Calculated properties

Calculations on Al4NAs3 (space group Amm2, No. 38) with DFT-PBEsol (remark: without LO-TO splitting) yield a top optical phonon of 548 cm-1.

Calculations on conduction electrons in AgScCr2O8 (space group I-4m2, No. 119) with HSE06 + SOC yield a Seebeck coefficient at 900 K (doping 1e+18 per cm³) of -689 μV/K, a Seebeck coefficient at 900 K (doping 1e+19 per cm³) of -491 μV/K, a Seebeck coefficient at 900 K (doping 1e+20 per cm³) of -297 μV/K and a Seebeck coefficient at 900 K (doping 1e+21 per cm³) of -138 μV/K.

With HSE06 + SOC, we obtain for electrons in ScPSe2S2 (space group P-1) a Seebeck coefficient at 900 K (doping 1e+18 per cm³) of -660 μV/K, a Seebeck coefficient at 900 K (doping 1e+19 per cm³) of -462 μV/K, a Seebeck coefficient at 900 K (doping 1e+20 per cm³) of -266 μV/K and a Seebeck coefficient at 900 K (doping 1e+21 per cm³) of -89 μV/K.

Calculations on KAl2Br8 (space group P-1, No. 2) with r2SCAN+rVV10 yield an energy above hull of 75 meV/atom, a cohesive energy of 3.08 eV/atom and a density of 3.26 g/cm³.

With r2SCAN+U, we obtain for BiCr3(BO3)4 (space group R32) a highest mode slope of 5.0 cm-1/GPa, a highest mode Gruneisen parameter of 0.69, a least Gruneisen parameter of modes from 50 cm-1 of -8.3 and a bulk modulus of 179 GPa.

With DFT (r2SCAN), we obtain for Ag2SeO4 (space group I-42m, No. 121) an energy above hull of 29 meV/atom, a cohesive energy of 3.31 eV/atom and a density of 5.34 g/cm³.

With DFT (r2SCAN), we obtain for MgHf2Mn (space group P4/mmm, No. 123) a volume of 18.6 Å³/atom.

With DFT (r2SCAN), we obtain for Dy2OS2 (space group Pnma, No. 62) a hole mass (along a) of 0.79 m_e, a hole mass (along c) of 2.5 m_e and a hole mass (along b) of 2.9 m_e.

Calculations on Zn2GeSiP4 (space group I-42m, No. 121) with hybrid DFT (HSE06) yield a volume of 19.5 Å³/atom.

With DFT (r2SCAN), we obtain for GdTl3 (space group Pm-3m, No. 221) an interband ε2 (0.5 eV) of 124, an interband ε2 (0.75 eV) of 55, an interband ε2 (1 eV) of 41, an interband ε2 (1.25 eV) of 35, an interband ε2 (1.5 eV) of 28 and an interband ε2 (2 eV) of 18.

With hybrid DFT (HSE06), we obtain for Cd2SeTe (space group P-4m2, No. 115) (ε = +3% along [100], all other strain components zero) a calculated band gap of 0.91 eV.

Calculations on Ba2SbAt (space group R-3m) with r2SCAN+rVV10 yield an electrons per atom (filled shells, Ba 5p) of 6.0, a band centre from the valence band top (filled shells, Ba 5p) of -13.23 eV, an electrons per atom (filled shells, Sb 5s) of 1.8, a band centre from the valence band top (filled shells, Sb 5s) of -7.22 eV, an electrons per atom (filled shells, Sb 5p) of 5.0 and a band centre from the valence band top (filled shells, Sb 5p) of -0.38 eV.

Calculations on Y2PtB10 (space group Pbam, No. 55) with DFT (r2SCAN) yield a bulk modulus of 197 GPa.

In experiments on La6NiGe2S14 (hexagonal, P63), the density is 4.626 g/cm³ (calculated from X-ray cell). With DFT (r2SCAN), we obtain for La6NiGe2S14 (space group P3, No. 143) an energy above hull of 0.0 meV/atom, a cohesive energy of 5.21 eV/atom and a density of 4.56 g/cm³.

Calculations on AlTa(PO4)2(SO4) (space group Cc, No. 9) with DFT (r2SCAN) yield a field gradient Vzz (Al) of 2.64 ×10²¹ V/m², a field gradient's asymmetry (Al) of 0.06, a quadrupole coupling size (Al) of 9.36 MHz, a highest NQR line (Al) of 2.81 MHz, a field gradient Vzz (Ta) of -18.5 ×10²¹ V/m² and a field gradient's asymmetry (Ta) of 0.54.

Calculations on an O dopant on a Se site (O(Se)) in GaSe2 (space group P1, No. 1) (Wyckoff site 1a, x = 0.84, y = 0.42, z = 0.97) with r2SCAN+rVV10 with HSE06 band edges yield a transition level above valence band (0/-1) of 1.23 eV and a transition level below conduction band (0/-1) of 0.37 eV.

With DFT (r2SCAN), we obtain for Cu2Al5 (space group C2/c, No. 15) a resistivity times mean free path along worst axis of 21.3 ×10⁻¹⁶ Ω m².

With r2SCAN+rVV10, we obtain for Cs3KHg2Cl8 (space group P-3m1, No. 164) an energy of formation of -1.68 eV/atom.

Calculations on Cu2InBSe4 (space group I-4, No. 82) with DFT (r2SCAN) yield a gap slope with pressure of 55.6 meV/GPa, a calculated gap slope with log volume of -4.17 eV, a calculated least direct gap slope with log volume of -4.17 eV and a hydrostatic bulk modulus of 75.1 GPa.

Calculations on amorphous Sb9Sn6Se85 with r2SCAN+rVV10 (remark: a learned potential made the glass) yield a density of 4.570 g/cm³, a Young's modulus of 14.638 GPa, a mean bond length of 2.481 Å and a formation energy of -0.024 eV/atom.

With DFT (r2SCAN), we obtain for CsYCdBr6 (space group P312, No. 149) a volume of 41.1 Å³/atom.

Calculations on In6WO12 (space group R-3, No. 148) with DFT (r2SCAN) yield a Frohlich binding (hole) of 539 meV and a Frohlich binding (electron) of 85 meV.

Calculations on PdCuAl2 (space group Fm-3m, No. 225) with hybrid DFT (HSE06) (remark: doubtful: it includes the strain energy of another functional's geometry) yield an energy of formation of -0.65 eV/atom.

Calculations on a Zn vacancy (V(Zn)) in CsTmZnTe3 (space group Cmcm, No. 63) with hybrid DFT (HSE06) (remark: 4f levels left out) yield a transition level above valence band (-1/-2) of 0.43 eV and a transition level below conduction band (-1/-2) of 1.66 eV.